Computed values

compound	symmetry	theory	remark	magnetic moment per formula unit [μB]
FeNi5	P4/mmm	EV93	another spin order may be lower	5.84
ZnBe(SeO4)2	P-4	r2SCAN	-	0.00